Calculated properties

According to DFT (PBEsol), Bi3Ti3O11 (bismuth titanium oxide) (Pn-3) has a total magnetic moment of 0.00 μB per formula unit.
According to r2SCAN meta-GGA, K2TlSbO3 (Cm) has a total magnetic moment of 0.00 μB per formula unit.
According to r2SCAN meta-GGA, Gd2O3 (Ia-3) has a total magnetic moment of 0.00 μB per formula unit.
At the r2SCAN meta-GGA level, MgMnP (magnesium manganese phosphide) (Pnma) shows a total magnetic moment of 0.00 μB per formula unit.
At the r2SCAN meta-GGA level, Y2CaGe4O12 (Cmme) shows a total magnetic moment of 0.00 μB per formula unit.
According to r2SCAN+U, tephroite (manganese(II) orthosilicate) has a total magnetic moment of 0.00 μB per formula unit.
According to r2SCAN meta-GGA, Cu2Zr2O5 (copper zirconium oxide) (P-1) has a total magnetic moment of 0.10 μB per formula unit.
According to r2SCAN meta-GGA, ZrOsP (zirconium osmium phosphide) (P-62m) has a total magnetic moment of 0.00 μB per formula unit.
At the BEEF-vdW level, FeBi2 intermetallic (Pnnm) shows a total magnetic moment of 1.68 μB per formula unit.
At the r2SCAN+rVV10 level, Li3YSb2 (lithium yttrium antimonide) (P-3m1) shows a total magnetic moment of 0.00 μB per formula unit.
At the r2SCAN meta-GGA level, Cs2NaTaS4 (cesium sodium tantalum sulfide) (Cmc21) shows a total magnetic moment of 0.00 μB per formula unit.
According to r2SCAN+rVV10, PdC (P1) (remark: the magnetic order is undecided) has a total magnetic moment of 0.43 μB per formula unit.